Simulation summary

## BaTiO₃/PbTi₀.₅Ge₀.₅O₃ heterojunction on a (001) BaTiO₃ substrate
a dielectric-dependent hybrid with spin–orbit coupling results
remark: this method failed a lab check: barrier for electrons
electron barrier from the first layer into the second: 0.826 eV

## Si/SiGe (Ge content 40.625%) heterojunction on a (001) Si substrate
HSE06 with spin–orbit coupling results
electron barrier from the first layer into the second: 0.137 eV
hole barrier from the first layer into the second: -0.429 eV
computed first layer's gap: 1.123 eV
computed second layer's gap: 0.831 eV

## InGaAs (In content 62.5%)/In₀.₃₇₅Ga₀.₆₂₅As₀.₃₁₂₅Sb₀.₆₈₇₅ heterojunction on a (001) In₀.₆₂₅Al₀.₃₇₅As substrate
HSE06 with spin–orbit coupling results
electron barrier from the first layer into the second: 0.499 eV
hole barrier from the first layer into the second: -0.641 eV
computed first layer's gap: 0.514 eV
computed second layer's gap: 0.371 eV

## Zn₀.₇₅Cd₀.₂₅S₀.₁₈₇₅Se₀.₁₂₅Te₀.₆₈₇₅/Zn₀.₇₅Cd₀.₂₅S₀.₆₂₅Se₀.₃₇₅ heterojunction on a (001) Zn₀.₆₈₇₅Cd₀.₃₁₂₅Se substrate
HSE06 with spin–orbit coupling results
electron barrier from the first layer into the second: -0.304 eV
hole barrier from the first layer into the second: 1.02 eV
computed first layer's gap: 1.53 eV
computed second layer's gap: 2.25 eV